- Ca4ZnO5 in I4: DFT (r2SCAN) cell volume 262.7 Å³, number of formula units Z 2, volume per atom 13.14 Å³
- tetragonal EuIr2Si2 in I4/mmm, no. 139: DFT-PBEsol cell volume 166.7 Å³, number of formula units Z 2
- monoclinic GeO8Si2Sn in Pm, no. 6: SevenNet-0 (machine-learned potential) cell volume 114.4 Å³, number of formula units Z 1
- moganite (SiO2) in C2/c: BKS (force field) (remark: doubtful) cell volume (Z = 12) 436.2 Å³, volume per atom 12.12 Å³
- monoclinic As4Nb2P3SbTa2 in Cm, no. 8: DFT-PBEsol cell volume (24 atoms) 420.3 Å³
- monoclinic AsNbP2Ta2 in Cc, no. 9: DFT-PBEsol cell volume (Z = 4) 384.1 Å³
- rhombohedral NiAl (nickel monoaluminide) in R-3m, no. 166: EAM (force field) cell volume (hexagonal axes) 73.42 Å³, number of atoms in the cell 6
- monoclinic TlSbS2 (thallium antimony sulfide) in C2/c, no. 15: HSE06+D3 cell volume (16 atoms) 416.2 Å³, volume per atom 26.01 Å³
- tetragonal CaNi2Zn2 in I4/mmm, no. 139: DFT-PBEsol cell volume (10 atoms) 158.7 Å³
- tetragonal GaLaNY2 in P4/mmm, no. 123: DFT (r2SCAN) cell volume (Z = 1) 114.9 Å³
- orthorhombic K4O3Zn in Aea2, no. 41: DFT (r2SCAN) cell volume 681.9 Å³, number of formula units Z 4
- Ag4Cu8RhP3S16 in Cm: DFT (r2SCAN) cell volume (64 atoms) 1190 Å³
- rhombohedral CdMgSe2 in R3m, no. 160: DFT-PBE cell volume (hexagonal axes) 338.3 Å³, number of formula units Z 3, volume per atom 28.20 Å³
- hexagonal Al3Rh in P-6m2, no. 187: DFT (r2SCAN) cell volume (4 atoms) 60.24 Å³
- cubic CuPtScZn in F-43m, no. 216: DFT-PBEsol cell volume (16 atoms) 240.5 Å³, volume per atom 15.03 Å³
- Ti2AlN in R3m: DFT-PBEsol cell volume (hexagonal axes) 154.5 Å³, number of atoms in the cell 12